## orthorhombic ordered YSc<sub>3</sub>Sb<sub>3.5</sub>As<sub>0.5</sub> (Imm2, No. 44)
TM results
remark: doubtful: it includes the strain energy of another functional's geometry
formation energy: -1.07 eV per atom

## tetragonal hafnium niobium vanadium nitride HfNbV<sub>2</sub>N<sub>4</sub> (P4/mmm, No. 123)
HSE06 results
largest spin moment on one atom: 1.939 μB

## Ag2Ti4O9 (C2/m), Ag vacancy, site 4i at 0.02 0 0.38, in equilibrium with the phases into which the crystal would decompose
r²SCAN with HSE06 band edges results
remark: further charges may be stable
formation energy with Fermi level in mid gap: -0.15 eV

## Ag2Cu2TiS4 (I-42m)
HSE06 results
lowest optical phonon at the zone centre (negative if imaginary): 49.79 cm⁻¹

## orthorhombic Mg-Sn-Bi compound Mg<sub>6</sub>Sn<sub>5</sub>Bi (Immm, No. 71)
r²SCAN results
colour CIELAB (L*): 86
colour CIELAB (a*): 0.00
colour CIELAB (b*): -1
colour CIELAB (C*): 1

## monoclinic Ca-Cu-Zn compound Ca<sub>3</sub>Cu<sub>4</sub>Zn<sub>2</sub> (C2/m, No. 12)
r²SCAN results
volume: 19.7 Å³ per atom

## LaScMg2Ag4 (#166)
r²SCAN results
reflectance (450 nm): 52 %
reflectance (550 nm): 58 %
reflectance (633 nm): 58 %
reflectance (650 nm): 58 %

## rhombohedral zinc iron aluminum oxide Zn<sub>2</sub>FeAl<sub>3</sub>O<sub>8</sub> (R-3m, No. 166)
GW (G0W0 from r²SCAN) results
calculated band gap: 3.95 eV